Calculations on Cr3O4 (I4_1/amd) with r2SCAN+U shifted to the HSE06 gap yield an onset of direct absorption at 1 per μm of 3.04 eV, a theoretical onset above band gap of 0.28 eV, an onset of direct absorption at 10 per μm of 3.34 eV, a direct absorption at 589 nm of 0.00 per μm and an efficiency of an ideal solar cell 0.5 μm thick by direct absorption of 4.1 %.
With r2SCAN shifted to the HSE06 gap, we obtain for hexagonal La(OH)3 (P63/m) an onset of direct absorption at 1 per μm of 5.46 eV, a theoretical onset above band gap of 0.06 eV, an onset of direct absorption at 10 per μm of 6.81 eV, a direct absorption at 589 nm of 0.00 per μm and an efficiency of an ideal solar cell 0.5 μm thick by direct absorption of 0.0 %.
With r2SCAN shifted to the HSE06 gap, we obtain for Ba2ZnO3 (C2/c) an onset of direct absorption at 1 per μm of 4.52 eV, a theoretical onset above band gap of 0.11 eV, an onset of direct absorption at 10 per μm of 5.25 eV, a direct absorption at 589 nm of 0.00 per μm and an efficiency of an ideal solar cell 0.5 μm thick by direct absorption of 0.0 %.
Calculations on SmTb(PO4)2 (I-4m2) with r2SCAN shifted to the HSE06 gap (remark: 4f levels left out) yield an onset of direct absorption at 1 per μm of 7.87 eV, a theoretical onset above band gap of 0.15 eV, an onset of direct absorption at 10 per μm of 8.11 eV, a direct absorption at 589 nm of 0.00 per μm and an efficiency of an ideal solar cell 0.5 μm thick by direct absorption of 0.0 %.
Calculations on PbTaSbO6 (P-31c) with r2SCAN shifted to the HSE06 gap yield an onset of direct absorption at 1 per μm of 4.33 eV, a theoretical onset above band gap of 1.33 eV, an onset of direct absorption at 10 per μm of 5.18 eV, a direct absorption at 589 nm of 0.00 per μm and an efficiency of an ideal solar cell 0.5 μm thick by direct absorption of 1.6 %.
Calculations on Cd2VCl6 (R-3) with r2SCAN+U+rVV10 shifted to the HSE06 gap yield an onset of direct absorption at 1 per μm of 3.75 eV, a theoretical onset above band gap of 0.66 eV, an onset of direct absorption at 10 per μm of 4.06 eV, a direct absorption at 589 nm of 0.00 per μm and an efficiency of an ideal solar cell 0.5 μm thick by direct absorption of 0.8 %.
Calculations on Li2HfTeO6 (R3) with r2SCAN shifted to the HSE06 gap yield an onset of direct absorption at 1 per μm of 5.52 eV, a theoretical onset above band gap of 0.41 eV, an onset of direct absorption at 10 per μm of 5.79 eV, a direct absorption at 589 nm of 0.00 per μm and an efficiency of an ideal solar cell 0.5 μm thick by direct absorption of 0.0 %.
With r2SCAN+U+rVV10 shifted to the HSE06 gap, we obtain for C10H16CoO10 (P-1) an onset of direct absorption at 1 per μm of 4.35 eV, a theoretical onset above band gap of 0.22 eV, an onset of direct absorption at 10 per μm of 4.50 eV, a direct absorption at 589 nm of 0.00 per μm and an efficiency of an ideal solar cell 0.5 μm thick by direct absorption of 0.0 %.
With r2SCAN shifted to the HSE06 gap, we obtain for ZnTiO3 (P-1) an onset of direct absorption at 1 per μm of 5.09 eV, a theoretical onset above band gap of 0.09 eV, an onset of direct absorption at 10 per μm of 5.40 eV, a direct absorption at 589 nm of 0.00 per μm and an efficiency of an ideal solar cell 0.5 μm thick by direct absorption of 0.0 %.
With r2SCAN shifted to the HSE06 gap, we obtain for KPH2S2 (C2/c) an onset of direct absorption at 1 per μm of 4.69 eV, a theoretical onset above band gap of 0.12 eV, an onset of direct absorption at 10 per μm of 5.15 eV, a direct absorption at 589 nm of 0.00 per μm and an efficiency of an ideal solar cell 0.5 μm thick by direct absorption of 0.0 %.
Calculations on Cs2PaNp3O12 (P-1) with r2SCAN shifted to the HSE06 gap yield an onset of direct absorption at 1 per μm of 3.26 eV, a theoretical onset above band gap of 0.16 eV, an onset of direct absorption at 10 per μm of 4.73 eV, a direct absorption at 589 nm of 0.00 per μm and an efficiency of an ideal solar cell 0.5 μm thick by direct absorption of 2.2 %.
With r2SCAN shifted to the HSE06 gap, we obtain for MgF2 (Imma) an onset of direct absorption at 1 per μm of 8.72 eV, a theoretical onset above band gap of 0.12 eV, an onset of direct absorption at 10 per μm of 9.68 eV, a direct absorption at 589 nm of 0.00 per μm and an efficiency of an ideal solar cell 0.5 μm thick by direct absorption of 0.0 %.
With r2SCAN+rVV10 shifted to the HSE06 gap, we obtain for K4HCl2F (P2/m) an onset of direct absorption at 1 per μm of 5.68 eV, a theoretical onset above band gap of 0.32 eV, an onset of direct absorption at 10 per μm of 5.84 eV, a direct absorption at 589 nm of 0.00 per μm and an efficiency of an ideal solar cell 0.5 μm thick by direct absorption of 0.0 %.
Calculations on BiBr3 (C2/m) with r2SCAN+rVV10 shifted to the HSE06 gap yield an onset of direct absorption at 1 per μm of 3.51 eV, a theoretical onset above band gap of 0.06 eV, an onset of direct absorption at 10 per μm of 3.95 eV, a direct absorption at 589 nm of 0.00 per μm and an efficiency of an ideal solar cell 0.5 μm thick by direct absorption of 1.2 %.
With r2SCAN+rVV10 shifted to the HSE06 gap, we obtain for C8H12N2NiO4S (Pmc2_1) an onset of direct absorption at 1 per μm of 5.10 eV, a theoretical onset above band gap of 0.12 eV, an onset of direct absorption at 10 per μm of 6.08 eV, a direct absorption at 589 nm of 0.00 per μm and an efficiency of an ideal solar cell 0.5 μm thick by direct absorption of 0.0 %.
With r2SCAN shifted to the HSE06 gap, we obtain for CdScF5 (C2/c) an onset of direct absorption at 1 per μm of 7.85 eV, a theoretical onset above band gap of 0.63 eV, an onset of direct absorption at 10 per μm of 8.31 eV, a direct absorption at 589 nm of 0.00 per μm and an efficiency of an ideal solar cell 0.5 μm thick by direct absorption of 0.0 %.
With r2SCAN+rVV10 shifted to the HSE06 gap, we obtain for C16H20CoN14S2 (P-1) an onset of direct absorption at 1 per μm of 4.90 eV, a theoretical onset above band gap of 1.04 eV, an onset of direct absorption at 10 per μm of 4.96 eV, a direct absorption at 589 nm of 0.00 per μm and an efficiency of an ideal solar cell 0.5 μm thick by direct absorption of 0.0 %.
With r2SCAN+U+rVV10 shifted to the HSE06 gap, we obtain for MnSnOCl2 (Cmcm) an onset of direct absorption at 1 per μm of 3.87 eV, a theoretical onset above band gap of 0.22 eV, an onset of direct absorption at 10 per μm of 4.00 eV, a direct absorption at 589 nm of 0.00 per μm and an efficiency of an ideal solar cell 0.5 μm thick by direct absorption of 0.1 %.
With r2SCAN+U shifted to the HSE06 gap, we obtain for RbFe(SO4)2 (C2/m) an onset of direct absorption at 1 per μm of 3.80 eV, a theoretical onset above band gap of 0.11 eV, an onset of direct absorption at 10 per μm of 3.94 eV, a direct absorption at 589 nm of 0.00 per μm and an efficiency of an ideal solar cell 0.5 μm thick by direct absorption of 0.3 %.
With r2SCAN shifted to the HSE06 gap, we obtain for TiGe2O6 (C2/c) an onset of direct absorption at 1 per μm of 5.33 eV, a theoretical onset above band gap of 0.20 eV, an onset of direct absorption at 10 per μm of 5.43 eV, a direct absorption at 589 nm of 0.00 per μm and an efficiency of an ideal solar cell 0.5 μm thick by direct absorption of 0.0 %.
With r2SCAN+U shifted to the HSE06 gap, we obtain for Ba3Ti2VO8 (P-3m1) an onset of direct absorption at 1 per μm of 3.20 eV, a theoretical onset above band gap of 0.24 eV, an onset of direct absorption at 10 per μm of 3.31 eV, a direct absorption at 589 nm of 0.00 per μm and an efficiency of an ideal solar cell 0.5 μm thick by direct absorption of 2.7 %.
Calculations on GaSF (P3m1) with r2SCAN+rVV10 shifted to the HSE06 gap yield an onset of direct absorption at 1 per μm of 4.56 eV, a theoretical onset above band gap of 0.01 eV, an onset of direct absorption at 10 per μm of 5.02 eV, a direct absorption at 589 nm of 0.00 per μm and an efficiency of an ideal solar cell 0.5 μm thick by direct absorption of 0.0 %.
With r2SCAN shifted to the HSE06 gap, we obtain for PrPtF7 (P2_1/c) (remark: 4f levels left out) an onset of direct absorption at 1 per μm of 4.93 eV, a theoretical onset above band gap of 0.18 eV, an onset of direct absorption at 10 per μm of 7.11 eV, a direct absorption at 589 nm of 0.00 per μm and an efficiency of an ideal solar cell 0.5 μm thick by direct absorption of 0.0 %.
Calculations on RbSmCdSe3 (Cmcm) with r2SCAN+rVV10 shifted to the HSE06 gap (remark: 4f levels left out) yield an onset of direct absorption at 1 per μm of 3.02 eV, a theoretical onset above band gap of 0.09 eV, an onset of direct absorption at 10 per μm of 3.38 eV, a direct absorption at 589 nm of 0.00 per μm and an efficiency of an ideal solar cell 0.5 μm thick by direct absorption of 4.4 %.